Calculated properties

compound  space group  case  theory  remark  magnetization M [μB/atom]
monoclinic Ag2CdGeS4  Pc  -  DFT-HSE06  -  0.00
Hf2Co3Zn  R-3m  -  DFT-r2SCAN  -  0.55
cubic NbRhSb(1 1 0) surface  F-43m  6.5 Å film  DFT-r2SCAN  doubtful  0.11
ZrInAl  I41/amd  -  rev-vdW-DF2  -  0.00
orthorhombic GaCrSe3  Cmc2_1  -  r2SCAN+rVV10  -  0.00
tetragonal CaCoIn5  P4/mmm  -  DFT-r2SCAN  -  0.00
Ba5CAs2  P1  -  DFT-r2SCAN  -  0.00
tetragonal YNbFe2  P4/mmm  -  DFT-r2SCAN  -  0.00